r2SCAN meta-GGA predicts that AlGaGe (F-43m) has a real part of the dielectric constant at a wavelength of 633 nm of -39 and an imaginary part of the dielectric function at 633 nm of 19. DFT-LDA gives Ga3PAsSb (P3m1) an average volume per atom of 23 Å³ per atom. HSE06 hybrid DFT predicts that Ti2PbO5 (Pmmn) has a theoretical minimum vertical gap between the valence and conduction bands of 3.98 eV and a theoretical E_g^SOC of 3.74 eV. r2SCAN meta-GGA gives sulvanite Cu3NbS4 (P-43m) a powder SHG coefficient of 6.47 pm/V, a maximum SHG coefficient d for parallel pump and harmonic polarizations of 8.84 pm/V, an index of refraction (n) of 2.475 and a Miller's delta of 0.048 pm/V.